zirconium-silicon metallic glass (64 at.% Zr and 36 at.% Si) was studied in r²SCAN (remark: a learned potential made the glass; this method failed its lab check), where its combined electronic and vibrational thermal conductivity at 600 K equals 7.57 W/(m·K).
amorphous Ni57.5Nb42.5 was studied in r²SCAN (remark: a learned potential made the glass; this method failed its lab check), where its combined electronic and vibrational thermal conductivity at 600 K equals 10.9 W/(m·K).